Computed values

| Compound | Symmetry | Theory | Result |
|---|---|---|---|
| Ta₅Pt | Cmmm | DFT (PBEsol) | unit cell volume (12 atoms) 204.7 Å³; volume per atom 17.06 Å³ |
| Cu4As2Se | P-6m2 | optB88-vdW | unit cell volume (7 atoms) 136.7 Å³ |
| stishovite (silica) | - | r2SCAN meta-GGA | unit cell volume (Z = 2) 46.74 Å³; volume per atom 7.790 Å³ |
| Cs₂K₄Mg₂O₅ | C2/m | r2SCAN meta-GGA | unit cell volume 562.1 Å³; number of atoms in the cell 26; volume per atom 21.62 Å³ |
| Co₂AgAl₂ | R3̄m | DFT (PBEsol) | unit cell volume (hexagonal axes, Z = 3) 199.5 Å³ |
| Rb₂TlInCl₆ | P2₁/c | r2SCAN+rVV10 | unit cell volume (Z = 2) 619.8 Å³ |
| LiIr | P6̄m2 | r2SCAN meta-GGA | unit cell volume (2 atoms) 26.50 Å³ |
| NaAlSiSe4 | I-4 | r2SCAN+D3(BJ)+SOC | unit cell volume (Z = 2) 356.5 Å³ |
| SrIrNiP₂ | I4̄m2 | HSE06 hybrid DFT | unit cell volume (10 atoms) 177.1 Å³ |
| Cu2AlBS4 | Aem2 | HSE06 hybrid DFT | unit cell volume (Z = 4) 526.2 Å³ |
| La₂MgMnO₆ | P2₁/c | DFT (PBE) | unit cell volume 239.6 Å³; number of atoms in the cell 20 |
| PtCoO₂ delafossite | - | optB88-vdW | unit cell volume (hexagonal axes) 126.6 Å³; number of formula units Z 3; volume per atom 10.55 Å³ |
| SrPbCdO₄ | P2/m | HSE06 hybrid DFT | unit cell volume 201.7 Å³; number of atoms in the cell 14; volume per atom 14.41 Å³ |
| ZnTiO2Cl2 | Pmm2 | vdW-DF-cx | unit cell volume 100.9 Å³; number of atoms in the cell 6 |
| In₅Ga₃O₁₂ | P6₃/mmc | HSE06 hybrid DFT | unit cell volume 476.8 Å³; number of formula units Z 2 |
| AuGaS2 | Cc | DFT-LDA | unit cell volume (Z = 4) 321.0 Å³ |
| CaMo₄Au₂ | R3̄m | r2SCAN meta-GGA | unit cell volume (hexagonal axes, 231 atoms) 4310 Å³ |
| PtLiSi | F4̄3m | r2SCAN meta-GGA | unit cell volume 184.1 Å³; number of formula units Z 4; volume per atom 15.34 Å³ |
| Y₂AuAlO₅ | P31m | r2SCAN meta-GGA | unit cell volume (27 atoms) 369.6 Å³ |
| RuPtNi2Al8 | C2 | revPBE | unit cell volume (Z = 2) 370.1 Å³ |
| ScGa₂Al₃N₆ | P3m1 | MACE-MPA-0 (machine-learned potential) | unit cell volume 139.8 Å³; number of formula units Z 1 |
| MgZnGa | I4mm | SCAN+rVV10 | unit cell volume 102.9 Å³; number of atoms in the cell 6; volume per atom 17.16 Å³ |
| HfTiZrNi4Sb4 | I-4 | HSE06 hybrid DFT | unit cell volume (22 atoms) 423.3 Å³; volume per atom 19.24 Å³ |
| layered perovskite Sr2MoO4 | I4/mmm | DFT (PBEsol) | unit cell volume 193.3 Å³; number of formula units Z 2; volume per atom 13.81 Å³ |